hexagonal molybdenum indium oxide Mo3InO9 (P6mm, No. 183), +1.2% uniaxial strain along [0001] / r2SCAN-L / net magnetization: 0.1 μB per atom
monoclinic lead tin selenide PbSn5Se6 (C2/m, No. 12), +1.2% shear strain between [001] and [010] / r2SCAN+rVV10 / ΔE vs. the undeformed cell: 0.411 meV atom⁻¹ / tangential stress: 0.405 GPa
monoclinic Tl6I5Br (C2/m, No. 12) / r2SCAN+rVV10 / hull distance: 25 meV atom⁻¹ / cohesive energy (E_coh): 2.64 eV per atom / calculated density: 6.57 g/cm3 / ΔEf with SOC: -0.654 eV per atom
Ca3ZnSc3S8 (R-3m) / DFT-r2SCAN / Zn quadrupolar coupling magnitude: 0.647 MHz / maximum zinc nuclear quadrupole resonance (NQR) frequency: 0.194 MHz / electric field gradient Vzz at Sc: 1.30 ×10²¹ V/m² / η of the EFG at Sc: 0.29 / Sc quadrupolar coupling magnitude: 6.90 MHz / maximum scandium nuclear quadrupole resonance (NQR) frequency: 1.47 MHz
Mn4Ga11 (P-1) / DFT-r2SCAN / 3d-projected electron count per Mn site in the occupied bands: 5.8 / mean energy of the filled manganese 3d states measured from the Fermi level: -2.63 eV / 4s-projected electron count per Ga site in the occupied bands: 1.1 / mean energy of the filled gallium 4s states measured from the Fermi level: -6.38 eV / 4p-projected electron count per Ga site in the occupied bands: 2.1 / mean energy of the filled gallium 4p states measured from the Fermi level: -4.29 eV
rhombohedral tantalum germanide Ta4Ge (R-3m, No. 166) / DFT-r2SCAN / cell volume per atom: 17 A^3/atom
rhombohedral InAsO3 (R3m, No. 160), at 600 K / DFT-r2SCAN / phonon frequency at which cumulative κ_lat reaches 50% of the total: 42 cm^-1 / phonon frequency at which cumulative κ_lat reaches 90% of the total: 109 cm^-1
monoclinic intermetallic Mg3Pd2Zn4 (C2/m, No. 12) / DFT-r2SCAN / single-crystal elastic constant C44: 35.9 GPa / single-crystal elastic constant C55: 49.7 GPa / single-crystal elastic constant C66: 38.7 GPa / single-crystal elastic constant C15: 8.7 GPa / single-crystal elastic constant C25: 11.7 GPa / single-crystal elastic constant C35: 6.5 GPa